Within r2SCAN+SOC, Sc8Zr2ZnHg (space group I4/mmm) is found to have a formation energy of -0.1 eV per atom.
Within r²SCAN, rocksalt CrN (spin-unpolarized) is found to have a formation energy of -0.2 eV per atom. Experiment gives CrN (γ, Fm-3m) a formation enthalpy of -29 kcal/mol.